Simulation summary

We ran r²SCAN on Ca2CuGe3 (space group P6/mmm) and found that its avg. Im ε_inter for λ from 800 to 2500 nm is 11.
When Zn₂MgLa₃ (space group P4/mmm, No. 123) is calculated with r²SCAN, the λ_dip (reflectance) is 540 nm and the reflectance R(λ_dip) is 59 %.
When RbK3(SeO4)2 (space group P-3m1) is calculated with r²SCAN, the EFG Vzz (Rb) is -7.08 ×10²¹ V/m², the η of the EFG at Rb is 0.00, the magnitude of CQ(Rb) is 22.9 MHz, the highest Rb NQR frequency is 11.4 MHz, the EFG Vzz (Se) is -1.71 ×10²¹ V/m² and the η of the EFG at Se is 0.00.
When the (11-20) surface of AgAuAl2O4 (space group P-6m2) (5.8 Å film) is calculated with r²SCAN, the surface formation energy is 1.3 J/m^2.
We ran r2SCAN with HSE06 band edges on O-terminated diamond(100) with a Nb₃Au₂ overlayer (remark: this method failed its lab check) and found that its electron Schottky barrier is 3.18 eV and its hole Schottky barrier is 2.12 eV.
We ran r²SCAN on IrLaSiH (space group P4/nmm, No. 129) and found that its La 5d PDOS per atom integrated over occupied states is 2.0, its mean energy of the filled lanthanum 5d states measured from the Fermi level is -3.04 eV, its La 4f PDOS per atom integrated over occupied states is 0.2, its mean energy of the filled lanthanum 4f states measured from the Fermi level is -2.27 eV, its Ir 5d PDOS per atom integrated over occupied states is 8.0 and its mean energy of the filled iridium 5d states measured from the Fermi level is -3.59 eV.
When K3Cu2CoF9 (space group P4/mmm) is calculated with r2SCAN+U, the ΔE_hull is 19 meV atom⁻¹ and the mass per unit volume is 3.98 g/cc.
We ran r2SCAN+rVV10 on a Ti₃SiC₂(0001) (P6₃/mmc)/Cu₂O(111) (Pn3̄m) junction (remark: this method failed a lab check: work of separation) and found that its interfacial work of separation is 5.46 J/m^2.